DFT results

| Compound | Space group | Method | Result |
|---|---|---|---|
| cobalt vanadium oxide CoVO3 | P-1, no. 2 | harmonic phonons (r2SCAN+U, with PBEsol+U's Born charges) | ratio of the lowest phonon gap's upper edge to its lower (1 if there is no gap) by r2SCAN+U 1; zero-point energy by r2SCAN+U 68.9 meV per atom; vibrational entropy at 298 K by r2SCAN+U 86.0 J/(mol K); harmonic heat capacity at 298 K by r2SCAN+U 94.5 J/(mol K) |
| CsCl-type ScCd | - | PET-OMAD-S (machine-learned potential) | mean linear thermal expansion coefficient at 300 K 13.97 10⁻⁶/K; mean Grüneisen parameter at 300 K 1.549; heat capacity at constant pressure at 300 K 49.00 J/(mol K); entropy at 298.15 K 79.48 J/(mol K) |
| BaSrNF | R3m, no. 160 | PBEsol, harmonic | ratio of the lowest phonon gap's upper edge to its lower (1 if there is no gap) by PBEsol 1; zero-point energy by PBEsol 31.4 meV per atom; vibrational entropy at 298 K by PBEsol 140.0 J/(mol K); harmonic heat capacity at 298 K by PBEsol 93.2 J/(mol K) |
| gallium aluminum nitride Ga2AlN3 | I-4m2, no. 119 | PET-OMAD-S (machine-learned potential) | lowest optical phonon at the zone centre (negative if imaginary) 166.3 cm⁻¹; mean linear thermal expansion coefficient at 300 K 3.853 10⁻⁶/K; mean Grüneisen parameter at 300 K 0.836; heat capacity at constant pressure at 300 K 102.84 J/(mol K); entropy at 298.15 K 88.32 J/(mol K) |